Calculated properties

Calculations on HfTaRu2 [P4/mmm] with r2SCAN yield a R at λ = 450 nm of 52 %, a R at λ = 550 nm of 49 %, a R at λ = 633 nm of 43 % and a R at λ = 650 nm of 43 %. Calculations on BaCu6As4 [I4/mmm] with r2SCAN yield a R at λ = 450 nm of 20 %, a R at λ = 550 nm of 21 %, a R at λ = 633 nm of 69 % and a R at λ = 650 nm of 72 %.